First-principles data

Calculations on Co4CuIn (space group F-43m) with DFT-r2SCAN (remark: another spin order may be lower) yield a total magnetic moment of 7.12 μB/formula unit.
Calculations on YBeC2 (space group Pbam) with DFT-r2SCAN yield a total magnetic moment of 0.00 μB/formula unit.
With PBEsol+SOC, we obtain for USbTe (space group P4/nmm) a total magnetic moment of 2.05 μB/formula unit.
With DFT-r2SCAN, we obtain for NiGeO3 (space group R-3) a total magnetic moment of 0.00 μB/formula unit.
Calculations on Ba3V4O13 (space group C2/c) with r2SCANh yield a total magnetic moment of 0.00 μB/formula unit.
With DFT-r2SCAN, we obtain for U2SiAs (space group C2/m) a total magnetic moment of 0.00 μB/formula unit.
Calculations on MgMn3As2 (space group P4/nmm) with DFT-r2SCAN yield a total magnetic moment of 2.95 μB/formula unit.
Calculations on ZrMnPd6 (space group P4/mmm) with DFT-HSE06 (remark: other calculations of this phase find no net moment) yield a total magnetic moment of 4.62 μB/formula unit.
Calculations on Ta2H3 (space group R-3c) with DFT-r2SCAN yield a total magnetic moment of 0.00 μB/formula unit.
With DFT-HSE06, we obtain for Ba2ReTcO6 (space group Fm-3m) a total magnetic moment of 0.00 μB/formula unit.
Calculations on Sr2PdIn6 (space group P-3m1) with DFT-r2SCAN yield a total magnetic moment of 0.00 μB/formula unit.
Calculations on Mn2FeGe (space group P4/mmm) with DFT-PBEsol (remark: other calculations of this phase find no net moment) yield a total magnetic moment of 5.79 μB/formula unit.
Calculations on Co2GeSi2 (space group P3m1) with DFT-r2SCAN yield a total magnetic moment of 0.00 μB/formula unit.
With DFT-HSE06, we obtain for InTaO2F2 (space group P4/mmm) a total magnetic moment of 0.00 μB/formula unit.
With vdW-DF-cx, we obtain for MnRuBi4 (space group P2/m) (remark: not the ground state) a total magnetic moment of 2.25 μB/formula unit.
With r2SCAN+U, we obtain for PbFe2(AsO4)2(OH)2 (space group C2/m) a total magnetic moment of 0.00 μB/formula unit.
Calculations on HfSiO (space group P4/nmm) with DFT-r2SCAN yield a total magnetic moment of 0.00 μB/formula unit.
With r2SCANh, we obtain for BaAl2O4 (space group P-31m) a total magnetic moment of 0.00 μB/formula unit.
Calculations on Zn3InAlN4 (space group Pbca) with DFT-r2SCAN yield a total magnetic moment of 0.00 μB/formula unit.
With r2SCAN+rVV10, we obtain for YBS3 (space group Pna21) a total magnetic moment of 0.00 μB/formula unit.
Calculations on RbPbSb (space group P63mc) with r2SCAN+rVV10 yield a total magnetic moment of 0.00 μB/formula unit.
Calculations on TaMo2N (space group P4/nmm) with DFT-r2SCAN yield a total magnetic moment of 0.00 μB/formula unit.
With AM05, we obtain for CrNi5 (space group P4/mmm) (remark: another spin order may be lower) a total magnetic moment of 2.02 μB/formula unit.
With vdW-DF3-opt2, we obtain for Ba2AuI2 (space group R-3m) a total magnetic moment of 0.00 μB/formula unit.